First-principles data

Q: What does r2SCAN give for Zr6Cu5Zn in Immm, no. 71?
A: The main component V_zz of the EFG tensor at Zn is 0.36 ×10²¹ V/m², the EFG asymmetry parameter η at the Zn site is 0.53, the Zn quadrupolar coupling magnitude is 1.08 MHz and the maximum zinc nuclear quadrupole resonance (NQR) frequency is 0.308 MHz.

Task: estimate the r2SCAN result for Rh6CuZn5 in Immm, no. 71.
Answer: ε′(633 nm) -2.0 and ε″(633 nm) 11

Task: estimate the HSE06 result for InGeWO6 in P4_2nm, no. 102.
Answer: calculated smallest direct gap 2.29 eV

Task: estimate the r2SCAN result for LiZr3Ir4 in I4/mmm.
Answer: volume 16.6 Å³/atom

Task: estimate the r2SCAN result for Ti4AlN2 in Cmcm, no. 63.
Answer: mean atoms-in-molecules (AIM) charge on Ti 1.27 e, mean atoms-in-molecules (AIM) charge on Al -1.27 e and mean atoms-in-molecules (AIM) charge on N -1.90 e

Task: estimate the G0W0 from r2SCAN (with r2SCAN's spin-orbit coupling added) result for mullite-type Bi2Ga2Al2O9.
Answer: calculated min. direct gap (G0W0, incl. SOC) 4.71 eV and lowest direct bandgap relative to the fundamental bandgap (one-shot GW with spin-orbit interaction) 0.00 eV

Task: estimate the r2SCAN+rVV10 result for Tl2LaSbS4 in C2.
Answer: orientation-averaged dn/dp 76.57 10⁻³ per GPa, max. stress optical coefficient (SOC) 66.46 per TPa, maximum M_2 (longitudinal acoustic mode) 409.90 10⁻¹⁵ s³/kg and Brillouin figure (n⁷p²/ρv)_max 12622.6 10⁻⁹ m² s/kg

Task: estimate the vdW-DF2 result for rock-salt HfN.
Answer: enthalpy of formation -1.60 eV atom⁻¹
As measured, it has a formation enthalpy of -369.3 kJ/mol, or -1.914 eV/atom (298 K).

Task: estimate the r2SCAN result for a (101) slab of Mn3As2 in C2/m, no. 12 (top layer a half-occupied layer of Mn, then a half-occupied layer of Mn, As, As, 2 Mn, a half-occupied layer of Mn, a half-occupied layer of Mn and As).
Answer: scalar surface stress ½ Tr f (positive if tensile) 0.7 N/m

Task: estimate the HSE06 result for LiMoS2 in P-1.
Answer: calculated smallest direct gap 1.64 eV

Task: estimate the r2SCAN+rVV10 result for Cs2YScSe4 in P-3m1.
Answer: effective mass of electrons 0.68 m_0

Q: What does r2SCAN give for La2Au6Ge3 in P-62m, no. 189?
A: The D(E_F) with spin-orbit interaction is 0.43 per eV per atom.